tetragonal Ca1 Ir1 Pt1 Si2 (space group I$\bar{4}$m2, tetragonal) by r²SCAN → EFG tensor eigenvalue V$_{zz}$ for Ca -1.06 ×10²¹ V/m², η of the EFG at Ca 0.00, unsigned quadrupole coupling constant (QCC) of Ca 1.04 MHz, frequency of the uppermost Ca NQR line 0.224 MHz, EFG tensor eigenvalue V$_{zz}$ for Si 0.85 ×10²¹ V/m²
Cs2Al2Si3O10 (space group Fdd2) by r²SCAN → ∂E$_{g}$/∂p 213 meV/GPa, calculated hydrostatic deformation potential of the gap (dE_g/dlnV) -6.48 eV, calculated hydrostatic deformation potential of the lowest direct gap (dE/d ln V) -6.48 eV, bulk modulus 30.4 GPa
Pt3Nb on amorphous ZrO2 by r²SCAN (remark: a learned potential made the glass) → vacuum work function of the separated metal slab 4.68 eV, work of separation W$_{sep}$ without relaxation 2.22 J/m²
Ga1 N1, Al-for-Ga substitution paired with a Ca-for-Ga substitution (Al$_{\mathrm{Ga}}$–Ca$_{\mathrm{Ga}}$) by HSE → defect magnetic moment μ in the q = +1 state 2 μB, defect magnetic moment μ in the q = 0 state 1 μB, defect magnetic moment μ in the q = -1 state 0 μB
tetragonal Ge3 Ta5 (space group I4/mcm, tetragonal) by BEEF-vdW → volume 16.8 Å3/atom
Li2Ni12P7 (space group P-6) by r²SCAN → DOS at E$_{F}$ 0.52 per eV per atom
C22H22MnN8O6S2 (space group P-1) by r²SCAN+rVV10 → electron effective mass along the a axis 5.0 m₀, electron effective mass at 6° from the normal to the ab plane 26 m₀
trigonal B1 F4 Li1 (space group P3$_{1}$21, trigonal) by r²SCAN → vibrational contribution to the free energy at 50 K 83 meV atom⁻¹, vibrational contribution to the free energy at 100 K 80 meV atom⁻¹, vibrational contribution to the free energy at 200 K 67 meV atom⁻¹, vibrational contribution to the free energy at 298 K 48 meV atom⁻¹, vibrational contribution to the free energy at 600 K -43 meV atom⁻¹, vibrational contribution to the free energy at 1000 K -216 meV atom⁻¹
orthorhombic Cu1 N7 P4 (space group Pmn2$_{1}$, orthorhombic), n-type conduction by HSE06 + SOC → Seebeck coefficient S at T = 300 K and doping concentration 1e+18 cm⁻³ -676 uV/K, Seebeck coefficient S at T = 300 K and doping concentration 1e+19 cm⁻³ -478 uV/K, Seebeck coefficient S at T = 300 K and doping concentration 1e+20 cm⁻³ -286 uV/K, Seebeck coefficient S at T = 300 K and doping concentration 1e+21 cm⁻³ -118 uV/K
tetragonal Cu1 F1 P1 Sr1 (space group P4/nmm, tetragonal) by MS-PBEl → density of states N(E) averaged over approximately E$_{F}$ ± 0.2 eV 0.333 states/eV per atom
Y3Mg3PtCuAu (space group P-6) by r²SCAN → orbital-resolved DOS at E$_{F}$ for Y 4d (eV⁻¹ per Y atom) 1.21, orbital-resolved DOS at E$_{F}$ for Pt 5d (eV⁻¹ per Pt atom) 0.14, orbital-resolved DOS at E$_{F}$ for Cu 3d (eV⁻¹ per Cu atom) 0.079, orbital-resolved DOS at E$_{F}$ for Au 5d (eV⁻¹ per Au atom) 0.069
CuNb13O33 (space group C2/m), W on Nb's site, site 4i at 0.07 0 0.73 by HSE (remark: By its imaginary polar vibration the perfect crystal would distort at 0 K, and these numbers are for the undistorted form) → donor level (0/+) above E$_{v}$ 1.97 eV, donor level (0/+) below E$_{c}$ 0.00 eV
trigonal Bi1 I6 Rb1 V1 (space group P312, trigonal) by r²SCAN+U+rVV10 → calculated lowest direct bandgap 2.45 eV, calculated electronic band gap E$_{g}$ with SOC included 1.49 eV
Nb4MoBeSi2 (space group I4/mcm) by r²SCAN → ρ$_{calc}$ 7.26 g cm⁻³, cohesive energy (E$_{coh}$) 6.06 eV per atom, DOS at the Fermi level 0.595 per eV per atom
Sr2CaMoO6 (space group P21/c), La on Ca's site by r²SCAN with HSE06 band edges (remark: further charges may be stable) → 300 K emission peak width (FWHM) for capture of a CBM electron by the +2 charge state 0.69 eV
Mg3ZnCd (space group Imm2), at 2 GPa by r²SCAN → calculated VBM–CBM gap 0.00 eV
monoclinic Ag2 Ba1 F8 Ge1 (space group P2/m, monoclinic) by r²SCAN → ratio of bulk modulus to shear modulus 3.53, speed of longitudinal sound waves 3.30 km s⁻¹, shear-wave speed c$_{s}$ 1.50 km s⁻¹, mean acoustic wave velocity 1.69 km s⁻¹, T$_{D}$ 202 K, lower limit of lattice thermal conductivity 0.57 W/(m·K)
ZnCdSe2 (space group Cm), at 1 GPa by GGA-PBEsol (remark: doubtful) → average high-frequency dielectric constant 7.756, long-wavelength index of refraction (isotropic average) 2.785
A-type Pr$_{2}$O$_{3}$ (space group P$\bar{3}$m1, trigonal), n-type conduction by r²SCAN + SOC → Seebeck coefficient S at T = 900 K and doping concentration 1e+18 cm⁻³ -692 uV/K, Seebeck coefficient S at T = 900 K and doping concentration 1e+19 cm⁻³ -494 uV/K, Seebeck coefficient S at T = 900 K and doping concentration 1e+20 cm⁻³ -301 uV/K, Seebeck coefficient S at T = 900 K and doping concentration 1e+21 cm⁻³ -146 uV/K
orthorhombic Ir1 Ni1 Y6 (space group Pmc2$_{1}$, orthorhombic) by r²SCAN → average QTAIM charge of Y 0.96 e, average QTAIM charge of Ni -2.62 e, average QTAIM charge of Ir -3.15 e
cubic Cr1 F6 K3 (space group Fm$\bar{3}$m, cubic) by r²SCAN+U → average chromium spin moment with its induced spin polarisation included 3 μB
tetragonal Ag3 La2 (space group I4/mmm, tetragonal) by r²SCAN → DOS at E$_{F}$ 0.76 per eV per atom
orthorhombic Am3 Fe1 O6 (space group Cmc2$_{1}$, orthorhombic) by HSE → largest magnitude of the magnetisation integrated over one Am-centred atomic sphere 5.40 μB, largest magnitude of the magnetisation integrated over one Fe-centred atomic sphere 3.73 μB, largest magnitude of the magnetisation integrated over one O-centred atomic sphere 0.21 μB
rhombohedral Ga2 Ge1 Li2 O8 Ti1 (space group R3, rhombohedral) by r²SCAN → self-trapping energy E$_{ST}$ of a hole 0.84 eV, energy of the self-trapped hole level above the valence band maximum 2.04 eV